Simulation summary

## 1T-VSe₂ in P3̄m1
r²SCANh results
spin moment of V: 1.33 μB

## calcite-type VBO₃ in R3̄c
rVV10 results
spin moment of V: 1.58 μB